DFT results

1. tetragonal ordered CuGa0.5Al0.5Te2 (space group I-42m): HSE06 net spin moment 0.00 Bohr magnetons per atom
2. RbTl4Br5 (space group Cmcm): rev-vdW-DF2 net spin moment 0.00 Bohr magnetons per atom
3. β-VAgO3 (space group Cm): r2SCAN+rVV10 net spin moment 0.00 Bohr magnetons per atom
4. monoclinic ZrMgLi2O4 (space group P2/c): r2SCAN net spin moment 0.00 Bohr magnetons per atom
5. CaCdGe2N4 (space group I-4): r2SCAN net spin moment 0.00 Bohr magnetons per atom
6. tetragonal ZnTl2Te4 (space group I-42d): r2SCAN+rVV10 net spin moment 0.00 Bohr magnetons per atom
7. tetragonal GaLiS2 (space group I-42d): PBEsol net spin moment 0.00 Bohr magnetons per atom
8. monoclinic BaRbBO3 (space group C2/m): r2SCAN net spin moment 0.00 Bohr magnetons per atom
9. pyrite-type RhS2: r2SCAN (remark: the magnetic order is undecided) net spin moment 0.00 Bohr magnetons per atom
10. sinhalite (AlMgBO4): HSE06 net spin moment 0.00 Bohr magnetons per atom
11. cubic AlLiRb2F6 (space group Fm-3m): PBEsol net spin moment 0.00 Bohr magnetons per atom
12. tetragonal Ni4TiP2 (space group P4_2/mnm): r2SCAN net spin moment 0.10 Bohr magnetons per atom
13. orthorhombic CuAgSe (space group Cmme): HSE06 net spin moment 0.00 Bohr magnetons per atom
14. tetragonal PtRb2F4 (space group I4/mmm): PBE net spin moment 0.00 Bohr magnetons per atom
15. rhombohedral BiCl3 (space group R-3): HSE06+D3 net spin moment 0.00 Bohr magnetons per atom
16. Mg4BeH4(BH4)6 (space group P-4): r2SCAN net spin moment 0.00 Bohr magnetons per atom
17. hexagonal RhFeSr2O6 (space group P-6m2): r2SCAN net spin moment 0.00 Bohr magnetons per atom
18. rhombohedral K2CaTe2O6 (space group R-3m): r2SCAN net spin moment 0.00 Bohr magnetons per atom
19. orthorhombic MnB2O4 (space group C222): r2SCAN+U net spin moment 0.00 Bohr magnetons per atom
20. Li8Pb2Bi (space group R-3m): r2SCAN net spin moment 0.00 Bohr magnetons per atom
21. Ce2Cr2Mn6Al9 (space group R-3m): r2SCAN net spin moment 0.95 Bohr magnetons per atom
22. LiLuP2Se6 (space group P-31c): r2SCAN+rVV10 net spin moment 0.00 Bohr magnetons per atom
23. LaCuS2 (space group P21/c): HSE06 net spin moment 0.00 Bohr magnetons per atom
24. RbNbB6O12 (space group R-3c): r2SCAN+rVV10 net spin moment 0.00 Bohr magnetons per atom
25. cubic SnCuHf (space group F-43m): r2SCAN net spin moment 0.00 Bohr magnetons per atom
26. cubic CrBaH3 (space group Pm-3m): r2SCAN net spin moment 0.92 Bohr magnetons per atom
27. B1 LuSe: PBE net spin moment 0.00 Bohr magnetons per atom
28. MgFe2F6 (space group Cmmm): r2SCAN+U net spin moment 0.44 Bohr magnetons per atom
29. UV2O8 (space group Cmm2): r2SCAN net spin moment 0.00 Bohr magnetons per atom
30. rhombohedral Cu3Li2Si (space group R-3m): r2SCAN+rVV10 net spin moment 0.00 Bohr magnetons per atom
31. tetragonal Na2Cs (space group I4/mcm): r2SCAN net spin moment 0.00 Bohr magnetons per atom
32. orthorhombic CaRbCs2F5 (space group Pmm2): r2SCAN net spin moment 0.00 Bohr magnetons per atom